Computed values

Task: estimate the r2SCAN+U+rVV10 result for LiTl2MnCl5 in Cmc21.
Answer: electron density-of-states effective mass 1.6 m0, 300 K effective density of conduction-band states NC 5.1e+19 cm^-3, CB1–CB2 separation within the CBM spin channel 0.34 eV, hole effective mass 1.5 m0, mh* (DOS) 1.7 m0 and hole effective density of states (Nv) at 300 K 5.7e+19 cm^-3